Simulation summary

r2SCAN meta-GGA gives ScPt3Ge [P4mm] a volume of the unit cell of 90.65 Å³, a number of atoms in the cell of 5 and a volume per atom of 18.13 Å³.

vdW-DF3-opt2 gives Nb2W3Al [R-3m] a unit cell volume (hexagonal axes, 18 atoms) of 302.6 Å³.

r2SCAN meta-GGA gives Zr2Ta4Sn3C3 [C2/c] a unit cell volume (48 atoms) of 783.4 Å³.

r2SCAN meta-GGA predicts that In5PAs4 [Cm] has a unit cell volume of 558.5 Å³ and a number of formula units Z of 2.

r2SCAN meta-GGA gives FeTiN2 [I41/amd] a conventional cell volume of 151.5 Å³ and a number of formula units Z of 4.

r2SCAN+rVV10 predicts that MoTeSe [P3m1] has a cell volume V (Z = 4) of 276.1 Å³.

rigid-ion Morse (force field) predicts that rutile tin(IV) oxide has a unit cell volume (6 atoms) of 71.80 Å³.

r2SCAN+U predicts that weberite-type Ag2NiCrF7 [Imma] has a volume of the unit cell (Z = 4) of 573.3 Å³.

r2SCAN+rVV10 predicts that Li2SnTe2 [P-3m1] has a unit cell volume of 265.7 Å³ and a number of atoms in the cell of 10.

PET-MAD-S 1.6 (machine-learned potential) gives Mg3Hf4Zr2 [P-1] a cell volume V (Z = 1) of 205.9 Å³ and a volume per atom of 22.87 Å³.

r2SCAN meta-GGA predicts that Cr3MnB8 [Pm] has a cell volume of 92.88 Å³, a number of atoms in the cell of 12 and a volume per atom of 7.740 Å³.

r2SCAN meta-GGA gives SrLa3MgIn3 [R3m] a cell volume (hexagonal axes, Z = 3) of 764.4 Å³.